{"compound": "ZnUO4", "space_group": "R-3m", "method": "DFT-PBEsol", "unit cell volume (hexagonal axes) [Å³]": 205.9, "number of atoms in the cell": 18}
{"compound": "Y₆C₃SeS₂", "space_group": "C2/m, No. 12", "method": "vdW-DF3-opt1", "volume of the unit cell (Z = 2) [Å³]": 453.0}
{"compound": "CaNi2Zn3", "space_group": "P6/mmm", "method": "DFT (r2SCAN)", "unit cell volume [Å³]": 276.7, "number of atoms in the cell": 18, "volume per atom [Å³]": 15.37}
{"compound": "Sm₂CuAl intermetallic", "space_group": "P4/mmm, No. 123", "method": "DFT-PBEsol", "volume of the unit cell [Å³]": 92.34, "number of formula units Z": 1}
{"compound": "RhPdSb4", "space_group": "P21/c", "method": "DFT (r2SCAN)", "conventional cell volume (12 atoms) [Å³]": 272.0}
{"compound": "TaNb5Si2", "space_group": "P-4m2", "method": "r2SCAN+D3(BJ)-ATM+SOC", "conventional cell volume (8 atoms) [Å³]": 131.3}
{"compound": "Nb4MnRu", "space_group": "Pmmn", "method": "DFT (r2SCAN)", "unit-cell volume [Å³]": 192.1, "number of atoms in the cell": 12, "volume per atom [Å³]": 16.01}
{"compound": "Sn₃WSe₈ (tin tungsten selenide)", "space_group": "R-3m, No. 166", "method": "rev-vdW-DF2", "conventional cell volume (hexagonal axes) [Å³]": 930.5, "number of formula units Z": 3}
{"compound": "ZnSe", "space_group": "Fm-3m", "method": "DFT (LDA)", "unit cell volume [Å³]": 143.3, "number of atoms in the cell": 8, "volume per atom [Å³]": 17.91}
{"compound": "HfRh3B", "space_group": "Pm-3m", "method": "N12-SX", "cell volume V [Å³]": 68.61, "number of atoms in the cell": 5}
{"compound": "SnSi₃O₈", "space_group": "P3, No. 143", "method": "rigid-ion Morse (force field)", "conventional cell volume [Å³]": 221.9, "number of formula units Z": 1}
{"compound": "ZrAuGa", "space_group": "P63/mmc", "method": "DFT-PBEsol", "unit cell volume [Å³]": 106.3, "number of formula units Z": 2}
{"compound": "NaHSe", "space_group": "P2₁/m, No. 11", "method": "DFT (LDA)", "unit cell volume [Å³]": 105.4, "number of formula units Z": 2}
{"compound": "LuInO₃ (lutetium indium oxide)", "space_group": "R-3, No. 148", "method": "DFT (r2SCAN)", "cell volume (hexagonal axes) [Å³]": 398.7, "number of atoms in the cell": 30}
{"compound": "Ag₂SnBr₆ (silver tin bromide)", "space_group": "Fm-3m, No. 225", "method": "PET-OMAD-S (machine-learned potential)", "conventional cell volume [Å³]": 1026, "number of atoms in the cell": 36, "volume per atom [Å³]": 28.51}
{"compound": "BiSe₂ (bismuth selenide)", "space_group": "P-3m1, No. 164", "method": "DFT-PBEsol", "cell volume V [Å³]": 77.94, "number of formula units Z": 1}